First-principles data

CoFe2(AsO4)2(OH)2·4H2O (P21/c) was studied in r2SCAN+U shifted to the HSE06 gap, where its static refractive index n(0) equals 1.77, its electronic dielectric constant equals 3.13, its 589 nm refractive index equals 1.81, its static electronic birefringence equals 0.016, its birefringence value (Δn) at λ = 589 nm equals 0.021 and its Abbe's number equals 21.
Within r2SCAN+rVV10 shifted to the HSE06 gap, the sodium lead thorium sulfide Na2Pb3ThS6 (C2/m) is found to have a static refractive index n(0) of 2.70, an electronic dielectric constant of 7.29, a 589 nm refractive index of 2.93, a static electronic birefringence of 0.108, a birefringence value (Δn) at λ = 589 nm of 0.140 and a photon energy hν at the 1 per micron onset of direct absorption of 3.11 eV.
BaSe2F10 (C2/c) was studied in r2SCAN+rVV10 shifted to the HSE06 gap, where its static refractive index n(0) equals 1.63, its electronic dielectric constant equals 2.66, its 589 nm refractive index equals 1.65, its static electronic birefringence equals 0.107, its birefringence value (Δn) at λ = 589 nm equals 0.113 and its Abbe's number equals 52.
the barium gallium neptunium oxide Ba2GaNpO6 (Fm-3m) was studied in r2SCAN shifted to the HSE06 gap, where its static refractive index n(0) equals 2.05, its electronic dielectric constant equals 4.19, its 589 nm refractive index equals 2.09, its photon energy hν at the 1 per micron onset of direct absorption equals 2.96 eV, its calculated absorption edge offset above Eg equals 0.42 eV and its photon energy hν at the 10 per micron onset of direct absorption equals 4.98 eV.
UH2Cl2 (R-3m) was studied in r2SCAN+rVV10 shifted to the HSE06 gap, where its static refractive index n(0) equals 2.22, its electronic dielectric constant equals 4.95, its 589 nm refractive index equals 2.37, its static electronic birefringence equals 0.303, its birefringence value (Δn) at λ = 589 nm equals 0.462 and its photon energy hν at the 1 per micron onset of direct absorption equals 2.71 eV.
Within r2SCAN+rVV10 shifted to the HSE06 gap, the potassium thallium bismuth sulfide K3TlBi2S6 (C2/m) is found to have a static refractive index n(0) of 2.67, an electronic dielectric constant of 7.12, a 589 nm refractive index of 3.08, a static electronic birefringence of 0.237, a birefringence value (Δn) at λ = 589 nm of 0.488 and a photon energy hν at the 1 per micron onset of direct absorption of 2.17 eV.
Within r2SCAN+rVV10 shifted to the HSE06 gap, C14H12F2MnO6 (P21/c) is found to have a static refractive index n(0) of 1.72, an electronic dielectric constant of 2.94, a 589 nm refractive index of 1.75, a static electronic birefringence of 0.338, a birefringence value (Δn) at λ = 589 nm of 0.373 and an Abbe's number of 25.
olivine Cd2GeO4 was studied in r2SCAN shifted to the HSE06 gap, where its static refractive index n(0) equals 1.90, its electronic dielectric constant equals 3.59, its 589 nm refractive index equals 1.94, its static electronic birefringence equals 0.046, its birefringence value (Δn) at λ = 589 nm equals 0.046 and its Abbe's number equals 25.
Within r2SCAN+rVV10 shifted to the HSE06 gap, the barium protactinium zinc phosphide BaPaZnP3 (P21/m) is found to have a static refractive index n(0) of 3.26, an electronic dielectric constant of 10.6, a 589 nm refractive index of 4.17, a static electronic birefringence of 0.425, a birefringence value (Δn) at λ = 589 nm of 0.995 and a photon energy hν at the 1 per micron onset of direct absorption of 1.58 eV.
the cesium beryllium vanadium oxide CsBeVO4 (Pnma) was studied in r2SCAN shifted to the HSE06 gap, where its static refractive index n(0) equals 1.84, its electronic dielectric constant equals 3.38, its 589 nm refractive index equals 1.88, its static electronic birefringence equals 0.012, its birefringence value (Δn) at λ = 589 nm equals 0.012 and its Abbe's number equals 29.
Within r2SCAN+rVV10 shifted to the HSE06 gap, ordered SnSe1.5S0.5 (Pmn21) is found to have a static refractive index n(0) of 2.96, an electronic dielectric constant of 8.78, a 589 nm refractive index of 3.52, a static electronic birefringence of 0.073, a birefringence value (Δn) at λ = 589 nm of 0.265 and a photon energy hν at the 1 per micron onset of direct absorption of 1.88 eV.
Within r2SCAN+rVV10 shifted to the HSE06 gap, C5H11IN2OS (P-1) is found to have a static refractive index n(0) of 1.77, an electronic dielectric constant of 3.13, a 589 nm refractive index of 1.81, a static electronic birefringence of 0.216, a birefringence value (Δn) at λ = 589 nm of 0.244 and an Abbe's number of 27.